Computed values

formula	space group	method	result
Ga2O6SnZn	P-3m1, no. 164	PBEsol+U+D3(BJ)	unit cell volume (10 atoms) 114.2 Å³
BeNaP3Zn3	Cm, no. 8	GGA-PBEsol	volume of the unit cell 275.8 Å³; number of atoms in the cell 16
TiTa3Si2	Fmm2	PET-OMat-S (machine-learned potential)	unit cell volume (24 atoms) 384.2 Å³
Ga2S5Zn2	P21, no. 4	r²SCAN	cell volume V (Z = 2) 374.6 Å³
hcp Ag	P63/mmc	r²SCAN	unit-cell volume 34.77 Å³; number of atoms in the cell 2
CdF8Hg3	Pm, no. 6	r²SCAN	unit cell volume 152.7 Å³; number of formula units Z 1
O11Sc2Si4	C2221, no. 20	r²SCAN	conventional cell volume 774.5 Å³; number of formula units Z 4
ZnSi3	P-6m2	BEEF-vdW	unit cell volume (Z = 1) 59.23 Å³
BiO5Tl2	C2/c, no. 15	r²SCAN	volume of the unit cell (Z = 4) 488.5 Å³
PTa	P-6m2, no. 187	LDA	unit cell volume (2 atoms) 30.27 Å³; volume per atom 15.14 Å³
AsBrO4Te	Pmn21, no. 31	r2SCAN+rVV10	volume of the conventional unit cell 267.4 Å³; number of atoms in the cell 14
InGaN2	I-42d	LDA	unit-cell volume 209.7 Å³; number of atoms in the cell 16; volume per atom 13.11 Å³